DFT results

Task: estimate the r²SCAN+rVV10 result for BaP₂ (space group P2₁/c).
Answer: vib. entropy (50 K) 16.5 J/(mol K), vib. entropy (100 K) 40.8 J/(mol K), vib. entropy (200 K) 78.3 J/(mol K), vib. entropy (298 K) 104.7 J/(mol K), vib. entropy (600 K) 154.2 J/(mol K) and vib. entropy (1000 K) 192.0 J/(mol K)

Q: What does r²SCAN+U give for Cs₄KLiFe₂F₁₂ (space group R3̄m)?
A: The vib. entropy (50 K) is 102 J/(mol K), the vib. entropy (100 K) is 252 J/(mol K), the vib. entropy (200 K) is 486 J/(mol K), the vib. entropy (298 K) is 656 J/(mol K), the vib. entropy (600 K) is 982 J/(mol K) and the vib. entropy (1000 K) is 1232 J/(mol K).

Task: estimate the r2SCAN result for BaPdIrO₆ (space group P312).
Answer: vib. entropy (50 K) 21.6 J/(mol K), vib. entropy (100 K) 58.5 J/(mol K), vib. entropy (200 K) 130.5 J/(mol K), vib. entropy (298 K) 190.8 J/(mol K), vib. entropy (600 K) 325.8 J/(mol K) and vib. entropy (1000 K) 434.7 J/(mol K)

Q: What does r²SCAN+rVV10 give for sanguite (potassium copper trichloride) (KCuCl3) (space group P2₁/c)?
A: The vib. entropy (50 K) is 27.5 J/(mol K), the vib. entropy (100 K) is 73.5 J/(mol K), the vib. entropy (200 K) is 142.5 J/(mol K), the vib. entropy (298 K) is 188.0 J/(mol K), the vib. entropy (600 K) is 272.5 J/(mol K) and the vib. entropy (1000 K) is 336.0 J/(mol K).

Task: estimate the r²SCAN+U result for Ba₄FeTi₂O₁₀ (space group Cmce).
Answer: vib. entropy (50 K) 37 J/(mol K), vib. entropy (100 K) 121 J/(mol K), vib. entropy (200 K) 275 J/(mol K), vib. entropy (298 K) 400 J/(mol K), vib. entropy (600 K) 663 J/(mol K) and vib. entropy (1000 K) 870 J/(mol K)

Q: What does r2SCAN give for Ag2Mn3S6 (space group C2/m)?
A: The vib. entropy (50 K) is 50 J/(mol K), the vib. entropy (100 K) is 129 J/(mol K), the vib. entropy (200 K) is 266 J/(mol K), the vib. entropy (298 K) is 364 J/(mol K), the vib. entropy (600 K) is 548 J/(mol K) and the vib. entropy (1000 K) is 686 J/(mol K).

Task: estimate the r²SCAN+rVV10 result for In₇AlAs₈ (space group F4̄3m).
Answer: vib. entropy (50 K) 91 J/(mol K), vib. entropy (100 K) 229 J/(mol K), vib. entropy (200 K) 445 J/(mol K), vib. entropy (298 K) 590 J/(mol K), vib. entropy (600 K) 861 J/(mol K) and vib. entropy (1000 K) 1062 J/(mol K)

Task: estimate the r2SCAN result for Zn2PdO4 (space group P4122).
Answer: vib. entropy (50 K) 7.0 J/(mol K), vib. entropy (100 K) 30.1 J/(mol K), vib. entropy (200 K) 84.0 J/(mol K), vib. entropy (298 K) 131.6 J/(mol K), vib. entropy (600 K) 237.3 J/(mol K) and vib. entropy (1000 K) 322.0 J/(mol K)

Task: estimate the r²SCAN+rVV10 result for zirconium diselenide (ZrSe2) (space group P6₃mc).
Answer: vib. entropy (50 K) 12.0 J/(mol K), vib. entropy (100 K) 38.7 J/(mol K), vib. entropy (200 K) 80.7 J/(mol K), vib. entropy (298 K) 108.6 J/(mol K), vib. entropy (600 K) 159.6 J/(mol K) and vib. entropy (1000 K) 197.4 J/(mol K)

Task: estimate the r²SCAN+rVV10 result for NdPdBi (space group F4̄3m).
Answer: vib. entropy (50 K) 19.8 J/(mol K), vib. entropy (100 K) 54.9 J/(mol K), vib. entropy (200 K) 101.4 J/(mol K), vib. entropy (298 K) 130.2 J/(mol K), vib. entropy (600 K) 181.8 J/(mol K) and vib. entropy (1000 K) 219.9 J/(mol K)

Q: What does r2SCAN give for InAl2N3 (space group Cc)?
A: The vib. entropy (50 K) is 3.6 J/(mol K), the vib. entropy (100 K) is 16.8 J/(mol K), the vib. entropy (200 K) is 49.2 J/(mol K), the vib. entropy (298 K) is 83.4 J/(mol K), the vib. entropy (600 K) is 165.6 J/(mol K) and the vib. entropy (1000 K) is 237.0 J/(mol K).

Task: estimate the r²SCAN+rVV10 result for Ga2Se2S (space group I41md).
Answer: vib. entropy (50 K) 25.5 J/(mol K), vib. entropy (100 K) 65.5 J/(mol K), vib. entropy (200 K) 129.0 J/(mol K), vib. entropy (298 K) 173.5 J/(mol K), vib. entropy (600 K) 257.0 J/(mol K) and vib. entropy (1000 K) 320.0 J/(mol K)

Task: estimate the r²SCAN+rVV10 result for V₂Se₉ (space group C2/c).
Answer: vib. entropy (50 K) 59 J/(mol K), vib. entropy (100 K) 152 J/(mol K), vib. entropy (200 K) 296 J/(mol K), vib. entropy (298 K) 395 J/(mol K), vib. entropy (600 K) 580 J/(mol K) and vib. entropy (1000 K) 718 J/(mol K)

Task: estimate the r2SCAN result for Hf4CoP (space group P4/mcc).
Answer: vib. entropy (50 K) 25.8 J/(mol K), vib. entropy (100 K) 81.6 J/(mol K), vib. entropy (200 K) 166.2 J/(mol K), vib. entropy (298 K) 221.4 J/(mol K), vib. entropy (600 K) 323.4 J/(mol K) and vib. entropy (1000 K) 399.6 J/(mol K)

Task: estimate the r²SCAN+rVV10 result for ZnIn2TeS3 (space group P2/m).
Answer: vib. entropy (50 K) 37.1 J/(mol K), vib. entropy (100 K) 93.1 J/(mol K), vib. entropy (200 K) 184.1 J/(mol K), vib. entropy (298 K) 246.4 J/(mol K), vib. entropy (600 K) 364.0 J/(mol K) and vib. entropy (1000 K) 452.2 J/(mol K)

Q: What does r2SCAN give for PdPtTeO₆ (space group P3̄1c)?
A: The vib. entropy (50 K) is 9.9 J/(mol K), the vib. entropy (100 K) is 39.6 J/(mol K), the vib. entropy (200 K) is 104.4 J/(mol K), the vib. entropy (298 K) is 162.0 J/(mol K), the vib. entropy (600 K) is 294.3 J/(mol K) and the vib. entropy (1000 K) is 403.2 J/(mol K).

Q: What does r2SCAN give for AgZn₂F₅ (space group Cmcm)?
A: The vib. entropy (50 K) is 28.0 J/(mol K), the vib. entropy (100 K) is 77.6 J/(mol K), the vib. entropy (200 K) is 168.0 J/(mol K), the vib. entropy (298 K) is 234.4 J/(mol K), the vib. entropy (600 K) is 364.8 J/(mol K) and the vib. entropy (1000 K) is 464.8 J/(mol K).

Task: estimate the r²SCAN+U result for Co₂TeO₆ (space group P4₂/mnm).
Answer: vib. entropy (50 K) 2.7 J/(mol K), vib. entropy (100 K) 18.9 J/(mol K), vib. entropy (200 K) 70.2 J/(mol K), vib. entropy (298 K) 121.5 J/(mol K), vib. entropy (600 K) 246.6 J/(mol K) and vib. entropy (1000 K) 352.8 J/(mol K)

Task: estimate the r2SCAN result for Na₂PdS₂ (space group Cmc2₁).
Answer: vib. entropy (50 K) 14.5 J/(mol K), vib. entropy (100 K) 50.5 J/(mol K), vib. entropy (200 K) 114.0 J/(mol K), vib. entropy (298 K) 158.5 J/(mol K), vib. entropy (600 K) 242.0 J/(mol K) and vib. entropy (1000 K) 305.0 J/(mol K)

Task: estimate the r²SCAN+U result for Na₁₄Mn₂O₉ (space group P3̄).
Answer: vib. entropy (50 K) 28 J/(mol K), vib. entropy (100 K) 138 J/(mol K), vib. entropy (200 K) 398 J/(mol K), vib. entropy (298 K) 600 J/(mol K), vib. entropy (600 K) 1005 J/(mol K) and vib. entropy (1000 K) 1318 J/(mol K)

Task: estimate the r2SCAN result for Pb₂TeO₅ (space group C2/c).
Answer: vib. entropy (50 K) 32.0 J/(mol K), vib. entropy (100 K) 77.6 J/(mol K), vib. entropy (200 K) 152.8 J/(mol K), vib. entropy (298 K) 212.8 J/(mol K), vib. entropy (600 K) 336.0 J/(mol K) and vib. entropy (1000 K) 434.4 J/(mol K)

Q: What does r2SCAN give for arsenopyrite-type RuSbTe?
A: The vib. entropy (50 K) is 7.8 J/(mol K), the vib. entropy (100 K) is 30.9 J/(mol K), the vib. entropy (200 K) is 71.1 J/(mol K), the vib. entropy (298 K) is 98.4 J/(mol K), the vib. entropy (600 K) is 149.1 J/(mol K) and the vib. entropy (1000 K) is 186.9 J/(mol K).

Q: What does r²SCAN+rVV10 give for Ba2ZnS3 (space group Pnma)?
A: The vib. entropy (50 K) is 25.8 J/(mol K), the vib. entropy (100 K) is 76.8 J/(mol K), the vib. entropy (200 K) is 157.8 J/(mol K), the vib. entropy (298 K) is 212.4 J/(mol K), the vib. entropy (600 K) is 313.8 J/(mol K) and the vib. entropy (1000 K) is 389.4 J/(mol K).

Q: What does r2SCAN give for Ni3In (space group P63/mmc)?
A: The vib. entropy (50 K) is 9.6 J/(mol K), the vib. entropy (100 K) is 38.4 J/(mol K), the vib. entropy (200 K) is 90.8 J/(mol K), the vib. entropy (298 K) is 127.2 J/(mol K), the vib. entropy (600 K) is 194.4 J/(mol K) and the vib. entropy (1000 K) is 244.8 J/(mol K).

Task: estimate the r²SCAN+rVV10 result for gamma-SeO2 (space group Pmc21).
Answer: vib. entropy (50 K) 8.1 J/(mol K), vib. entropy (100 K) 22.2 J/(mol K), vib. entropy (200 K) 48.3 J/(mol K), vib. entropy (298 K) 69.0 J/(mol K), vib. entropy (600 K) 113.1 J/(mol K) and vib. entropy (1000 K) 149.4 J/(mol K)
In experiments on SeO2 (tetragonal, P42/mbc), the standard entropy is 66.7 J/(mol K) (298 K).

Q: What does r²SCAN+U give for iron oxyfluoride (FeOF) (space group Pmn2₁)?
A: The vib. entropy (50 K) is 2.1 J/(mol K), the vib. entropy (100 K) is 12.3 J/(mol K), the vib. entropy (200 K) is 37.5 J/(mol K), the vib. entropy (298 K) is 59.1 J/(mol K), the vib. entropy (600 K) is 105.0 J/(mol K) and the vib. entropy (1000 K) is 141.6 J/(mol K).

Task: estimate the r2SCAN result for Heusler Ni₂TaGa.
Answer: vib. entropy (50 K) 16.0 J/(mol K), vib. entropy (100 K) 51.6 J/(mol K), vib. entropy (200 K) 108.0 J/(mol K), vib. entropy (298 K) 144.8 J/(mol K), vib. entropy (600 K) 213.2 J/(mol K) and vib. entropy (1000 K) 263.6 J/(mol K)

Q: What does r2SCAN give for mercury indium sulfide (HgIn2S4) (space group Fd3̄m)?
A: The vib. entropy (50 K) is 39.2 J/(mol K), the vib. entropy (100 K) is 93.1 J/(mol K), the vib. entropy (200 K) is 182.0 J/(mol K), the vib. entropy (298 K) is 244.3 J/(mol K), the vib. entropy (600 K) is 361.2 J/(mol K) and the vib. entropy (1000 K) is 449.4 J/(mol K).

Task: estimate the r²SCAN+rVV10 result for MgZnSe2 (space group Pmc21).
Answer: vib. entropy (50 K) 18.4 J/(mol K), vib. entropy (100 K) 50.0 J/(mol K), vib. entropy (200 K) 102.0 J/(mol K), vib. entropy (298 K) 137.6 J/(mol K), vib. entropy (600 K) 204.8 J/(mol K) and vib. entropy (1000 K) 255.2 J/(mol K)

Task: estimate the r²SCAN+rVV10 result for Sc₃SbTe₃ (space group I4₁32).
Answer: vib. entropy (50 K) 35.7 J/(mol K), vib. entropy (100 K) 102.9 J/(mol K), vib. entropy (200 K) 203.0 J/(mol K), vib. entropy (298 K) 268.1 J/(mol K), vib. entropy (600 K) 387.1 J/(mol K) and vib. entropy (1000 K) 476.0 J/(mol K)

Q: What does r2SCAN give for copper aluminate (CuAl2O4) (space group I4₁/amd)?
A: The vib. entropy (50 K) is 5.6 J/(mol K), the vib. entropy (100 K) is 18.9 J/(mol K), the vib. entropy (200 K) is 58.8 J/(mol K), the vib. entropy (298 K) is 100.1 J/(mol K), the vib. entropy (600 K) is 199.5 J/(mol K) and the vib. entropy (1000 K) is 282.8 J/(mol K).
Experiment gives CuAl2O4 (Fd-3m) a standard entropy of 111.3 J/(mol K) (298 K).

Task: estimate the r2SCAN result for kotoite-type cadmium orthoborate (Cd3(BO3)2).
Answer: vib. entropy (50 K) 21 J/(mol K), vib. entropy (100 K) 67 J/(mol K), vib. entropy (200 K) 153 J/(mol K), vib. entropy (298 K) 221 J/(mol K), vib. entropy (600 K) 373 J/(mol K) and vib. entropy (1000 K) 502 J/(mol K)